Calculated properties

r2SCAN predicts that monoclinic Sc2TiCo2 in C2/c has an average Co spin magnetic moment within the atomic sphere of 0.20 μB.

r2SCAN gives orthorhombic WCrMn in Imma (remark: With all its spins parallel, the crystal lies 4.6 meV per spin above this order in r2SCAN, which is far less than in the model. So its spins don't follow the model, and none of these values can be relied on) an average Cr spin magnetic moment within the atomic sphere of 0.58 μB and an average Mn spin magnetic moment within the atomic sphere of 2.04 μB.